Calculated properties

the orthorhombic Ta3N5(110)/hexagonal AgCoO2(0001) interface was studied in r2SCAN+rVV10 with HSE06 band edges, where its valence offset (film less substrate) equals -0.85 eV and its conduction offset (film less substrate) equals -1.41 eV.

Hole-type charge carriers in SrTa2V2O11 (Cm) was studied in HSE06+SOC, where its highest power factor over relaxation time (300 K) equals 9.2 ×10¹⁰ W/(m K² s), its highest power factor over relaxation time (600 K) equals 21 ×10¹⁰ W/(m K² s) and its highest power factor over relaxation time (900 K) equals 28 ×10¹⁰ W/(m K² s).